Simulation summary

With MACE-MPA-0 (machine-learned potential), we obtain for ordered YSc<sub>0.5</sub>In<sub>0.5</sub>N<sub>2</sub> [Cm] a cell volume of 216.6 Å³ and a number of atoms in the cell of 16. Calculations on IrFe<sub>5</sub> [Cmmm] with PBEsol yield a cell volume of 141.2 Å³, a number of atoms in the cell of 12 and a volume per atom of 11.77 Å³.